1. LiCaP (Pnma), (102) surface: r2SCAN specific surface energy 0.9 J m⁻²
2. orthorhombic AlCu4Y (Cmmm), (201) face: r2SCAN specific surface energy 1.6 J m⁻²
3. rhombohedral Al2Ca3O6 (R-3), (01-12) face: r2SCAN (remark: perhaps lowered by a distortion) specific surface energy 1.6 J m⁻²
4. orthorhombic MgH2 (Pbca), (001) face: r2SCAN specific surface energy 0.6 J m⁻²
5. hexagonal Au2Ba (P6/mmm), (0001) face, half a layer of Au termination above Ba: r2SCAN specific surface energy 0.8 J m⁻²
6. trigonal Al2TaTi3 (P-3m1), (11-20) face, Al2TaTi3 termination above Al2TaTi3: r2SCAN specific surface energy 2.2 J m⁻²
7. cubic Mo3Sc (Fm-3m), (211) face: r2SCAN specific surface energy 2.2 J m⁻²
8. orthorhombic InCu (Pnma), (210) face: RPBE specific surface energy 0.4 J m⁻²
9. cubic InCu4Mg (F-43m), (100) face: r2SCAN specific surface energy 1.3 J m⁻²
10. SrMg5Sn2 (Immm), (130) surface: r2SCAN specific surface energy 0.7 J m⁻²
11. CaCu4Zn2 (I4/mmm), (101) surface, 11.7 Å film: HSE06 (remark: doubtful: it includes the strain energy of another functional's geometry) specific surface energy 1.2 J m⁻²
12. orthorhombic Pd3MnGe2 (Pmc21), (111) face: r2SCAN specific surface energy 1.2 J m⁻²
13. tetragonal Sn3RhLa (I4mm), (100) face, 9.5 Å thick layer: PET-MAD-S 1.6 (machine-learned potential) specific surface energy 0.8 J m⁻²
14. Cd3TeSe2 (Fdd2), (100) surface, ending in Cd over CdTeSe2: r2SCAN+rVV10 specific surface energy 0.4 J m⁻²
15. orthorhombic Y3Si4 (Cmcm), (010) face, half a layer of Si termination above Y: r2SCAN specific surface energy 1.0 J m⁻²
16. tetragonal Pd5Sc4Y (P4/mmm), (101) face, 9.8 Å thick layer: HSE06 (remark: doubtful: it includes the strain energy of another functional's geometry) specific surface energy 1.5 J m⁻²